r²SCAN predicts that RuCu3Si3 (P-1) has a density of 6.93 g/cm³, an energy above competing phases of 98 meV/atom, a cohesive energy of 4.76 eV/atom and a states at Fermi level of 0.22 per eV per atom.
r²SCAN predicts that Mg6SbPN2 (P4/mmm, No. 123) has a density of 3.53 g/cm³ and a cohesive energy of 3.39 eV/atom.
GGA-PBEsol gives WPt (P2/m) a density of 20.69 g/cm³, an energy above competing phases of 122 meV/atom and a states at Fermi level of 0.64 per eV per atom.
r2SCAN+rVV10 gives Sc2GeSe5 (R-3m, No. 166) a density of 4.53 g/cm³, an energy above competing phases of 138 meV/atom and a cohesive energy of 4.46 eV/atom.